DFT results

r2SCAN+rVV10 shifted to the HSE06 gap gives tetragonal Sr$_2$CaAsCl$_3$ in P4/mmm a calculated onset above band gap of 0.01 eV, an onset of direct absorption at 10 per μm of 2.94 eV, a direct absorption at 589 nm of 0.00 per μm and an efficiency of an ideal solar cell 0.5 μm thick by direct absorption of 14.2 %.

r2SCAN+rVV10 shifted to the HSE06 gap gives monoclinic Ir(SO$_4$)$_2$ in C2/m a calculated onset above band gap of 0.65 eV, an onset of direct absorption at 10 per μm of 2.38 eV, a direct absorption at 589 nm of 0.11 per μm and an efficiency of an ideal solar cell 0.5 μm thick by direct absorption of 13.0 %.

r2SCAN+rVV10 shifted to the HSE06 gap gives C7H4FeN2O6 in Pna21 a calculated onset above band gap of 0.00 eV, an onset of direct absorption at 10 per μm of 1.82 eV, a direct absorption at 589 nm of 14 per μm and an efficiency of an ideal solar cell 0.5 μm thick by direct absorption of 19.6 %.

r2SCAN+U shifted to the HSE06 gap predicts that orthorhombic V$_3$O$_5$F in Pmn2$_1$ has a calculated onset above band gap of 0.14 eV, an onset of direct absorption at 10 per μm of 1.64 eV, a direct absorption at 589 nm of 30 per μm and an efficiency of an ideal solar cell 0.5 μm thick by direct absorption of 27.9 %.

r2SCAN+rVV10 shifted to the HSE06 gap gives C14H15N5O in P-1 a calculated onset above band gap of 0.04 eV, an onset of direct absorption at 10 per μm of 2.24 eV, a direct absorption at 589 nm of 0.00 per μm and an efficiency of an ideal solar cell 0.5 μm thick by direct absorption of 18.1 %.

r2SCAN+U shifted to the HSE06 gap gives triclinic Bi$_{17}$W$_3$O$_{33}$ in P1 a calculated onset above band gap of 0.30 eV, a direct absorption at 589 nm of 7.0 per μm and an efficiency of an ideal solar cell 0.5 μm thick by direct absorption of 27.2 %.

r2SCAN shifted to the HSE06 gap + spin-orbit coupling gives rhombohedral NaYTe$_2$ in R-3m a calculated onset above band gap of 1.13 eV, an onset of direct absorption at 10 per μm of 2.87 eV, a direct absorption at 589 nm of 0.00 per μm and an efficiency of an ideal solar cell 0.5 μm thick by direct absorption of 4.5 %.

r2SCAN+rVV10 shifted to the HSE06 gap gives monoclinic AgHgBrF$_2$ in P2$_1$/m a calculated onset above band gap of 0.27 eV, an onset of direct absorption at 10 per μm of 3.53 eV, a direct absorption at 589 nm of 1.2 per μm and an efficiency of an ideal solar cell 0.5 μm thick by direct absorption of 17.7 %.

r2SCAN+rVV10 shifted to the HSE06 gap gives Na3Sr2UTe6 in C2/m a calculated onset above band gap of 0.09 eV, an onset of direct absorption at 10 per μm of 1.62 eV, a direct absorption at 589 nm of 14 per μm and an efficiency of an ideal solar cell 0.5 μm thick by direct absorption of 29.9 %.

r2SCAN shifted to the HSE06 gap + spin-orbit coupling predicts that triclinic C$_{20}$H$_{26}$Cl$_6$N$_6$O$_4$Pu in P-1 has a calculated onset above band gap of 1.48 eV, an onset of direct absorption at 10 per μm of 5.31 eV, a direct absorption at 589 nm of 0.00 per μm and an efficiency of an ideal solar cell 0.5 μm thick by direct absorption of 0.5 %.

r2SCAN+rVV10 shifted to the HSE06 gap predicts that orthorhombic SrAgScTe$_3$ in Pnma has a calculated onset above band gap of 0.39 eV, an onset of direct absorption at 10 per μm of 2.33 eV, a direct absorption at 589 nm of 3.7 per μm and an efficiency of an ideal solar cell 0.5 μm thick by direct absorption of 23.2 %.

r2SCAN shifted to the HSE06 gap gives orthorhombic KCuHfSe$_2$S in Cmcm a calculated onset above band gap of 0.08 eV, an onset of direct absorption at 10 per μm of 2.56 eV, a direct absorption at 589 nm of 4.7 per μm and an efficiency of an ideal solar cell 0.5 μm thick by direct absorption of 30.5 %.

r2SCAN shifted to the HSE06 gap gives tetragonal NaNpW$_2$O$_8$ in I-4 a calculated onset above band gap of 0.05 eV, an onset of direct absorption at 10 per μm of 2.65 eV, a direct absorption at 589 nm of 0.00 per μm and an efficiency of an ideal solar cell 0.5 μm thick by direct absorption of 12.3 %.

r2SCAN shifted to the HSE06 gap + spin-orbit coupling predicts that monoclinic C$_6$H$_8$I$_4$N$_4$Pb in C2/c has a calculated onset above band gap of 0.00 eV, an onset of direct absorption at 10 per μm of 2.43 eV, a direct absorption at 589 nm of 2.2 per μm and an efficiency of an ideal solar cell 0.5 μm thick by direct absorption of 26.9 %.